{"formula": "non-crystalline O-Si (33.3 at.% Si, balance O)", "case": "Ce at the Si position (CeSi), mean over sites", "xc": "HSE06", "remark": "this method missed its lab check; a learned potential made the glass; HSE06 spreads holes too much in silica; often inside a band", "vertical (Franck–Condon) 0 → +1 transition level above the VBM [eV]": -0.39, "vertical charge transition level below the CBM, charge 0 to +1 [eV]": 7.88}
{"formula": "non-crystalline O-Hf (33.3 at.% Hf, balance O)", "case": "interstitial F (F_i), mean over sites", "xc": "HSE06", "remark": "this method missed its lab check; a learned potential made the glass", "vertical (Franck–Condon) 0 → -1 transition level above the VBM [eV]": 2.64, "vertical charge transition level below the CBM, charge 0 to -1 [eV]": 3.00}